formula, space group, functional, result
orthorhombic Zr6Ru5Pd, "Immm, No. 71", r²SCAN, interband ε2 (3 eV) 18; interband ε2 (5 eV) 13
orthorhombic CaYAuSi3, "Fmmm, No. 69", r²SCAN, interband ε2 (0.5 eV) 15; interband ε2 (0.75 eV) 17; interband ε2 (1 eV) 17; interband ε2 (1.25 eV) 13; interband ε2 (1.5 eV) 14; interband ε2 (2 eV) 16